{"compound": "NbCuGe", "space_group": "P4/nmm, No. 129", "method": "r2SCAN meta-GGA", "closest Cu–Ge contact distance [Å]": 2.44, "closest Nb–Ge contact distance [Å]": 2.65}
{"compound": "ScZn₁₇Al", "space_group": "R3m, No. 160", "method": "r2SCAN meta-GGA", "smallest zinc–zinc separation d_min [Å]": 2.48, "closest Zn–Al contact distance [Å]": 2.71, "closest Sc–Zn contact distance [Å]": 3.03}
{"compound": "Bi₂HgPuO₈", "space_group": "Cmmm, No. 65", "method": "r2SCAN meta-GGA", "closest Pu–O contact distance [Å]": 1.97, "closest Hg–O contact distance [Å]": 2.08, "closest Bi–O contact distance [Å]": 2.29}
{"compound": "Sr₂Mg₂Bi₃", "space_group": "C2/m, No. 12", "method": "r2SCAN+rVV10", "closest Mg–Bi contact distance [Å]": 2.89, "closest Sr–Bi contact distance [Å]": 3.37}
{"compound": "CsRb₂ZnCl₅", "space_group": "I4/mcm, No. 140", "method": "r2SCAN+rVV10", "closest Zn–Cl contact distance [Å]": 2.26, "closest Rb–Cl contact distance [Å]": 3.24, "closest Cs–Cl contact distance [Å]": 3.54}
{"compound": "SnAtCl", "space_group": "Pnma", "method": "r2SCAN+rVV10", "closest Sn–Cl contact distance [Å]": 2.61, "closest Sn–At contact distance [Å]": 3.15}
{"compound": "MgHfPd", "space_group": "P4/nmm, No. 129", "method": "r2SCAN meta-GGA", "closest Mg–Pd contact distance [Å]": 2.76, "closest Hf–Pd contact distance [Å]": 2.85}
{"compound": "ScCo₂P₂", "space_group": "P-3m1, No. 164", "method": "r2SCAN meta-GGA", "closest Co–P contact distance [Å]": 2.17, "closest Sc–P contact distance [Å]": 2.68}
{"compound": "Ba₂Ru₂Ga₅", "space_group": "P4/mmm, No. 123", "method": "r2SCAN meta-GGA", "closest Ru–Ga contact distance [Å]": 2.34, "closest Ba–Ga contact distance [Å]": 3.36}
{"compound": "Na₂Ni₂RuO₆", "space_group": "C2/m, No. 12", "method": "r2SCAN+U", "closest Ru–O contact distance [Å]": 1.95, "closest Ni–O contact distance [Å]": 1.97, "closest Na–O contact distance [Å]": 2.34}
{"compound": "TaIr₂Zn", "space_group": "Pmmm, No. 47", "method": "r2SCAN meta-GGA", "closest Ir–Zn contact distance [Å]": 2.68, "closest Ta–Ir contact distance [Å]": 2.73}
{"compound": "Fr2NaAlP2", "space_group": "Ibam", "method": "r2SCAN+rVV10", "closest Al–P contact distance [Å]": 2.44, "closest Na–P contact distance [Å]": 2.89, "closest Fr–P contact distance [Å]": 3.54}
{"compound": "Y₃Cu₂Si₄", "space_group": "C2/m, No. 12", "method": "r2SCAN meta-GGA", "closest Cu–Si contact distance [Å]": 2.27, "closest Y–Cu contact distance [Å]": 3.01, "closest Y–Si contact distance [Å]": 3.03}
{"compound": "CsNpSbO₆", "space_group": "Imma, No. 74", "method": "r2SCAN meta-GGA", "closest Sb–O contact distance [Å]": 1.96, "closest Np–O contact distance [Å]": 2.04, "closest Cs–O contact distance [Å]": 3.20}
{"compound": "BaLaCuCmO₅", "space_group": "Cmmm, No. 65", "method": "r2SCAN meta-GGA", "closest Cu–O contact distance [Å]": 1.92, "Cm–O nearest-neighbor distance [Å]": 2.32, "closest La–O contact distance [Å]": 2.36, "closest Ba–O contact distance [Å]": 2.92}
{"compound": "LaPtP", "space_group": "I4₁md, No. 109", "method": "r2SCAN meta-GGA", "closest Pt–P contact distance [Å]": 2.40, "closest La–Pt contact distance [Å]": 3.18}
{"compound": "Pb₂CoTeO₆", "space_group": "R-3, No. 148", "method": "r2SCAN+U", "closest Te–O contact distance [Å]": 1.93, "closest Co–O contact distance [Å]": 2.12, "closest Pb–O contact distance [Å]": 2.58}
{"compound": "AgAu₆Zn₅", "space_group": "Cmmm, No. 65", "method": "r2SCAN meta-GGA", "closest Au–Zn contact distance [Å]": 2.67, "closest Ag–Au contact distance [Å]": 2.81}
{"compound": "La2Ir4ZnSi3", "space_group": "P-4m2", "method": "r2SCAN meta-GGA", "closest Ir–Si contact distance [Å]": 2.42, "closest Ir–Zn contact distance [Å]": 2.50, "closest La–Ir contact distance [Å]": 3.16}
{"compound": "MnCuAl", "space_group": "P4/nmm", "method": "r2SCAN meta-GGA", "smallest copper–copper separation d_min [Å]": 2.49, "closest Cu–Al contact distance [Å]": 2.54, "smallest manganese–manganese separation d_min [Å]": 2.59}
{"compound": "Rh₂HfSi", "space_group": "Cmcm, No. 63", "method": "r2SCAN meta-GGA", "closest Rh–Si contact distance [Å]": 2.42, "closest Hf–Si contact distance [Å]": 2.78}
{"compound": "CaGaGe", "space_group": "Pnma", "method": "r2SCAN meta-GGA", "closest Ga–Ge contact distance [Å]": 2.59, "closest Ca–Ge contact distance [Å]": 3.06}
{"compound": "LaY3Pd2", "space_group": "Pmc21", "method": "r2SCAN meta-GGA", "closest Y–Pd contact distance [Å]": 2.80, "closest La–Pd contact distance [Å]": 2.82}
{"compound": "GaHCl₂", "space_group": "C2/c, No. 15", "method": "r2SCAN+rVV10", "closest Ga–H contact distance [Å]": 1.52, "closest Ga–Cl contact distance [Å]": 2.17}
{"compound": "YGa₃", "space_group": "P6₃/mmc, No. 194", "method": "r2SCAN meta-GGA", "smallest gallium–gallium separation d_min [Å]": 2.73, "closest Y–Ga contact distance [Å]": 3.04}
{"compound": "Ruddlesden-Popper SrGd₂Al₂O₇", "method": "r2SCAN meta-GGA", "closest Al–O contact distance [Å]": 1.86, "closest Gd–O contact distance [Å]": 2.27, "closest Sr–O contact distance [Å]": 2.62}
{"compound": "Al2O3", "space_group": "P21/c", "method": "r2SCAN meta-GGA", "closest Al–O contact distance [Å]": 1.75}
{"compound": "ScIr3B4", "space_group": "P63/m", "method": "r2SCAN meta-GGA", "smallest boron–boron separation d_min [Å]": 1.73, "closest Ir–B contact distance [Å]": 2.15, "closest Sc–B contact distance [Å]": 2.58}
{"compound": "Ag₂NiCrF₇ weberite", "method": "r2SCAN+U", "closest Cr–F contact distance [Å]": 1.90, "closest Ni–F contact distance [Å]": 1.98, "closest Ag–F contact distance [Å]": 2.30}
{"compound": "MnTiSe₃", "space_group": "P2₁/m, No. 11", "method": "r2SCAN+rVV10", "closest Ti–Se contact distance [Å]": 2.37, "closest Mn–Se contact distance [Å]": 2.56}
{"compound": "CrZn₂Al", "space_group": "P4/mmm, No. 123", "method": "r2SCAN meta-GGA", "closest Cr–Zn contact distance [Å]": 2.70, "closest Zn–Al contact distance [Å]": 2.70}
{"compound": "C₁₆H₁₂Ca₃N₂O₁₆", "space_group": "P-1, No. 2", "method": "r2SCAN+rVV10", "closest O–H contact distance [Å]": 0.98, "closest C–H contact distance [Å]": 1.08, "closest C–O contact distance [Å]": 1.25, "closest C–N contact distance [Å]": 1.33, "smallest carbon–carbon separation d_min [Å]": 1.39, "closest Ca–O contact distance [Å]": 2.27}